Simulation summary

- TaNb3AsP3 in Cm, -1.5% biaxial strain in the (001) plane: r²SCAN lattice parameter along the a axis 11.81 Å, length of lattice vector b 3.304 Å, lattice parameter c 6.830 Å, mass density 8.140 g/cm³, average nearest-neighbor distance 2.526 Å, minimum first-shell distance around Ta 2.511 Å